First-principles data

1. Na2HgGeTe4 in I-4: HSEsol unit cell volume 562.4 Å³, number of atoms in the cell 16, volume per atom 35.15 Å³
2. Sr2InPuS5 in Cmc21: r2SCAN+rVV10 conventional cell volume (36 atoms) 883.4 Å³
3. Ba-Ag-Cu-Bi compound Ba2AgCuBi2 in P-6m2: PBEsol+D3(BJ) volume of the unit cell 174.8 Å³, number of formula units Z 1
4. lanthanum gallium telluride (La2GaTe) in Cmcm: PET-MAD-S 1.6 (machine-learned potential) unit-cell volume (Z = 4) 500.7 Å³, volume per atom 31.29 Å³
5. Pb3CrO6 in P21/m: r2SCAN+U cell volume V (20 atoms) 342.6 Å³
6. zirconium beryllium silicide (ZrBeSi) in P63/mmc: DFT-PBEsol cell volume 85.38 Å³, number of atoms in the cell 6
7. Mg-Tb-Co compound MgTb4Co in F-43m: DFT-PBE conventional cell volume 2507 Å³, number of atoms in the cell 96, volume per atom 26.11 Å³
8. scandium germanide (Sc2Ge3) in Immm: DFT-r2SCAN unit cell volume 189.1 Å³, number of atoms in the cell 10
9. magnesium silver zinc telluride (MgAgZn2Te4) in Ama2: PET-MAD-S 1.6 (machine-learned potential) unit cell volume 971.3 Å³, number of atoms in the cell 32
10. TiSn3S4Te3Se in Cm: DFT-PBEsol (remark: doubtful) unit cell volume (Z = 2) 636.5 Å³
11. Ca2Mn2As2O in C2/m: DFT-r2SCAN unit cell volume (Z = 2) 263.8 Å³, volume per atom 18.84 Å³
12. potassium zinc arsenide (KZnAs) in P63/mmc: r2SCAN+D3(BJ) unit cell volume 152.4 Å³, number of formula units Z 2
13. Ti3Nb3Al2C4 in P-3m1: DFT-PBEsol unit-cell volume 153.6 Å³, number of atoms in the cell 12
14. lanthanum palladium germanide (La3Pd4Ge4) in Immm: DFT-r2SCAN cell volume V (Z = 2) 470.6 Å³, volume per atom 21.39 Å³
15. gallium aluminum phosphide (GaAl2P3) in C2221: WC unit-cell volume 496.3 Å³, number of atoms in the cell 24
16. tetragonal WO3 in P4/ncc: PET-MAD-S 1.6 (machine-learned potential) unit cell volume 217.7 Å³, number of atoms in the cell 16, volume per atom 13.61 Å³
17. NbTiMoS6 in P3m1: r2SCAN+D3(BJ) unit cell volume (Z = 1) 168.0 Å³, volume per atom 18.67 Å³
18. iron vanadium oxide (FeVO4) in Imma: r2SCAN+U unit cell volume (24 atoms) 251.3 Å³
19. Ge3Si5 in P3m1: GFN1-xTB (tight binding) unit cell volume (8 atoms) 182.3 Å³
20. Ba-Ir-In-Pb compound BaIrIn2Pb2 in Pmma: DFT-r2SCAN conventional cell volume (12 atoms) 332.6 Å³
21. manganese zinc boride (Mn3ZnB4) in Pmmm: DFT-PBEsol unit cell volume 66.80 Å³, number of formula units Z 1
22. La6ZnSi2 in Immm: DFT-r2SCAN volume of the conventional unit cell (Z = 4) 1094 Å³
23. TbMn2Fe in R-3m: DFT-PBE volume of the unit cell (hexagonal axes) 541.8 Å³, number of atoms in the cell 36
24. HfTi2ZrO8 in Pmm2: DFT-PBEsol volume of the conventional unit cell (12 atoms) 152.0 Å³